* CaAuZnAl₂ [No. 107]: r2SCAN real part ε1 of the complex permittivity for 633 nm light -5.7, absorptive part ε2 of the complex permittivity for 633 nm light 18
* ScZr2Co [Pnma]: r2SCAN real part ε1 of the complex permittivity for 633 nm light -0.98, absorptive part ε2 of the complex permittivity for 633 nm light 25
* Au₆ZnAl₂ [No. 69]: r2SCAN real part ε1 of the complex permittivity for 633 nm light -19, absorptive part ε2 of the complex permittivity for 633 nm light 13
* Hf₂Si [No. 194]: r2SCAN real part ε1 of the complex permittivity for 633 nm light 2.8, absorptive part ε2 of the complex permittivity for 633 nm light 20
* MoNi₃Pd₃ [No. 176]: r2SCAN real part ε1 of the complex permittivity for 633 nm light -10, absorptive part ε2 of the complex permittivity for 633 nm light 37
* Ca₂MgPt₃Ge₄ [No. 115]: r2SCAN real part ε1 of the complex permittivity for 633 nm light -7.7, absorptive part ε2 of the complex permittivity for 633 nm light 11
* Mn3Co [P4/mmm]: r2SCAN real part ε1 of the complex permittivity for 633 nm light 11, absorptive part ε2 of the complex permittivity for 633 nm light 25
* Pd₂CuGe₄ [No. 166]: r2SCAN real part ε1 of the complex permittivity for 633 nm light -10, absorptive part ε2 of the complex permittivity for 633 nm light 22
* NiPd [No. 63]: r2SCAN real part ε1 of the complex permittivity for 633 nm light -13, absorptive part ε2 of the complex permittivity for 633 nm light 23
* CaNiGa [No. 62]: r2SCAN real part ε1 of the complex permittivity for 633 nm light -4.9, absorptive part ε2 of the complex permittivity for 633 nm light 12
* Pd4AuSe [C2/c]: r2SCAN real part ε1 of the complex permittivity for 633 nm light -6.9, absorptive part ε2 of the complex permittivity for 633 nm light 20
* YV₆Sn₂Ge₄ [No. 191]: r2SCAN real part ε1 of the complex permittivity for 633 nm light 3.4, absorptive part ε2 of the complex permittivity for 633 nm light 16
* La₄Bi₂AsN₂ [No. 12]: r²SCAN+rVV10 real part ε1 of the complex permittivity for 633 nm light 8.9, absorptive part ε2 of the complex permittivity for 633 nm light 3.9
* WCrCoIr [No. 47]: r2SCAN real part ε1 of the complex permittivity for 633 nm light 8.4, absorptive part ε2 of the complex permittivity for 633 nm light 43
* Zr5Al2Te2 [Cmce]: r2SCAN real part ε1 of the complex permittivity for 633 nm light 1.7, absorptive part ε2 of the complex permittivity for 633 nm light 16
* LaMnCuC [P4/nmm]: r2SCAN real part ε1 of the complex permittivity for 633 nm light 1.8, absorptive part ε2 of the complex permittivity for 633 nm light 17
* Ti₂CuZn [No. 123]: r2SCAN real part ε1 of the complex permittivity for 633 nm light 1.8, absorptive part ε2 of the complex permittivity for 633 nm light 14
* CoSeI [No. 59]: r²SCAN+rVV10 real part ε1 of the complex permittivity for 633 nm light 7.4, absorptive part ε2 of the complex permittivity for 633 nm light 12
* NaPt₅Ge₂ [No. 71]: r2SCAN real part ε1 of the complex permittivity for 633 nm light -2.5, absorptive part ε2 of the complex permittivity for 633 nm light 23
* Li6Mg3Tl [P21/m]: r2SCAN real part ε1 of the complex permittivity for 633 nm light -16, absorptive part ε2 of the complex permittivity for 633 nm light 14
* Y₃Pd₂Zn [No. 164]: r2SCAN real part ε1 of the complex permittivity for 633 nm light -3.8, absorptive part ε2 of the complex permittivity for 633 nm light 7.8
* V₃Ru [No. 71]: r2SCAN real part ε1 of the complex permittivity for 633 nm light 1.7, absorptive part ε2 of the complex permittivity for 633 nm light 35
* Zr6RuO [P-1]: r2SCAN real part ε1 of the complex permittivity for 633 nm light 3.5, absorptive part ε2 of the complex permittivity for 633 nm light 25
* BaIr₄Ga₆ [No. 187]: r2SCAN real part ε1 of the complex permittivity for 633 nm light -8.3, absorptive part ε2 of the complex permittivity for 633 nm light 22